DFT results

Q: What does r2SCAN+rVV10 give for tetragonal Al1 Co1 Ir1 Sc1 (I-4m2, no. 119)?
A: The unit cell volume (8 atoms) is 111.8 Å³.

Q: What does DFT-r2SCAN give for Sc5C3As (C2/m)?
A: The volume of the unit cell (144 atoms) is 2229 Å³ and the volume per atom is 15.48 Å³.

Task: estimate the DFT-PBEsol result for Hg2Ga (P-62m).
Answer: unit cell volume 197.5 Å³ and number of formula units Z 3

Task: estimate the DFT (LDA) result for trigonal Al1 Hf1 N3 Ti3 (P-3m1, no. 164).
Answer: cell volume V (Z = 2) 182.5 Å³

Q: What does DFT-r2SCAN give for orthorhombic Cs1 H2 Na1 (Cmce, no. 64)?
A: The conventional cell volume is 791.0 Å³ and the number of formula units Z is 8.

Q: What does DFT (LDA) give for hexagonal In1 Te1 (P63/mmc, no. 194)?
A: The unit-cell volume (Z = 4) is 276.0 Å³ and the volume per atom is 34.50 Å³.

Q: What does r2SCAN-L give for laurite (RuS2)?
A: The cell volume V is 181.6 Å³, the number of formula units Z is 4 and the volume per atom is 15.13 Å³.

Task: estimate the PET-OMat-S (machine-learned potential) result for tetragonal Ag9 Cu1 (P4/mmm, no. 123).
Answer: volume of the conventional unit cell 172.4 Å³ and number of formula units Z 1